Computed values

When CaTa3ON5 (space group P3_1, trigonal) (pair: N O) is calculated with PET-MAD, in a cluster expansion on structures that the potential relaxed and DFT didn't, the ordering energy by a learned potential's cluster expansion is 28 meV per atom.